{"formula": "B2 CoAl", "sg": "Pm-3m", "xc": "r²SCAN", "11 component of the elastic stiffness tensor in Voigt notation [GPa]": 323, "12 component of the elastic stiffness tensor in Voigt notation [GPa]": 104, "44 component of the elastic stiffness tensor in Voigt notation [GPa]": 159}
{"formula": "NaFeGe2O6 pyroxene", "xc": "r²SCAN+U", "average partial charge on sodium by Bader partitioning [e]": 0.89, "average partial charge on iron by Bader partitioning [e]": 1.99, "average partial charge on germanium by Bader partitioning [e]": 2.50, "average partial charge on oxygen by Bader partitioning [e]": -1.31}